Computed values

r²SCAN run on rhombohedral As1 I1 Mg1 Zn1 (R-3m) finished: cell volume (hexagonal axes) = 605.3 Å³, number of formula units Z = 6
PBE+U run on triclinic Mn1 Na1 O7 P2 (P-1) finished: cell volume = 265.3 Å³, number of formula units Z = 2, volume per atom = 12.06 Å³
r²SCAN run on monoclinic Ba-Ag-In compound Ba2Ag3In (Cm) finished: cell volume = 350.5 Å³, number of atoms in the cell = 12
GGA-PBEsol run on rhombohedral barium silver phosphide Ba2AgP (R-3m) finished: cell volume (hexagonal axes, Z = 3) = 439.1 Å³, volume per atom = 36.59 Å³
r²SCAN run on tetragonal iron gallium nitride Fe4GaN5 (I-4) finished: cell volume (20 atoms) = 223.0 Å³
r²SCAN run on monoclinic strontium gadolinium fluoride SrGdF5 (C2/c) finished: cell volume = 391.4 Å³, number of formula units Z = 4
MACE-MPA-0 (machine-learned potential) run on orthorhombic Bi1 Sb1 Se4 (Cmmm) finished: cell volume (Z = 2) = 370.4 Å³
DFT-LDA run on rhombohedral titanium nickel silicide TiNiSi4 (R-3m) finished: cell volume (hexagonal axes) = 253.0 Å³, number of atoms in the cell = 18, volume per atom = 14.06 Å³
MACE-MPA-0+D3(BJ) (machine-learned potential) run on monoclinic H2 K1 Na1 S2 (Pm) (remark: doubtful: it relaxed to a cell whose proportions differ from the given one's by over 8%) finished: cell volume (6 atoms) = 120.5 Å³, volume per atom = 20.08 Å³
DFT-LDA run on TmHg (Pm-3m) finished: cell volume (2 atoms) = 47.21 Å³, volume per atom = 23.60 Å³
r²SCAN run on cubic Li-Au-In compound Li2AuIn (F-43m) finished: cell volume = 271.8 Å³, number of atoms in the cell = 16, volume per atom = 16.99 Å³
SOGGA run on triclinic As2 S5 Se1 Sn3 (P1) finished: cell volume = 268.5 Å³, number of formula units Z = 1, volume per atom = 24.41 Å³
r²SCAN run on orthorhombic barium tin hafnium oxide BaSnHf2O6 (Pmm2) finished: cell volume (Z = 1) = 143.0 Å³, volume per atom = 14.30 Å³
r²SCAN run on tetragonal Ba-Pt-Cd compound BaPtCd3 (I4mm) finished: cell volume = 260.1 Å³, number of atoms in the cell = 10
PET-OMat-S+D3(BJ) (machine-learned potential) run on orthorhombic platinum zinc oxide Pt3ZnO6 (Cmmm) finished: cell volume (20 atoms) = 227.1 Å³
GGA-PBE run on hexagonal strontium aluminum germanide SrAlGe (P-6m2) finished: cell volume (Z = 1) = 77.27 Å³
r²SCAN run on NaLiZnTe2 (P3m1) finished: cell volume (Z = 1) = 130.9 Å³
rev-vdW-DF2 run on ScGeSbS4 (R3m) finished: cell volume (hexagonal axes, 21 atoms) = 466.5 Å³, volume per atom = 22.21 Å³
r²SCAN run on triclinic Br5 Cd1 Cl1 K1 Sb1 (P1) finished: cell volume = 315.0 Å³, number of formula units Z = 1
DFT-LDA run on tetragonal Br4 Cs2 I2 Ta1 (I4/mmm) finished: cell volume (Z = 2) = 602.8 Å³
r²SCAN+rVV10 run on rhombohedral scandium(III) iodate (R-3) finished: cell volume (hexagonal axes) = 1139 Å³, number of atoms in the cell = 78
r²SCAN+rVV10 run on monoclinic C32H20Co2N2O8 (C2/m) finished: cell volume = 1274 Å³, number of formula units Z = 2
GGA-PBEsol run on monoclinic silver metaborate (C2/c) finished: cell volume = 193.2 Å³, number of atoms in the cell = 16, volume per atom = 12.08 Å³
HSE03 run on Fe3Pt4Cu (P4/mmm) finished: cell volume (8 atoms) = 112.3 Å³
r²SCAN+rVV10 run on Fe2Ga2Te5 (C2) finished: cell volume = 4046 Å³, number of atoms in the cell = 144, volume per atom = 28.10 Å³
SCAN run on CuSi2 (Fm-3m) finished: cell volume (Z = 4) = 176.6 Å³
DFT-LDA run on rhombohedral indium gallium aluminum nitride In2GaAl2N5 (R3m) finished: cell volume (hexagonal axes) = 370.7 Å³, number of atoms in the cell = 30
PET-OMat-S (machine-learned potential) run on sinoite (disilicon dinitride oxide) finished: cell volume = 243.1 Å³, number of formula units Z = 4
r²SCAN run on Hf2TiSiC4 (P3m1) finished: cell volume = 110.5 Å³, number of atoms in the cell = 8, volume per atom = 13.81 Å³
GGA-PBE run on Na3WO4Cl (P4/nmm) finished: cell volume = 312.8 Å³, number of atoms in the cell = 18
r²SCAN run on orthorhombic La-Pd-Ga compound LaPdGa2 (Cmcm) finished: cell volume = 330.1 Å³, number of atoms in the cell = 16, volume per atom = 20.63 Å³
GGA-PBE run on hexagonal As2 C1 Ca3 Nb1 (P-6m2) finished: cell volume (Z = 1) = 161.3 Å³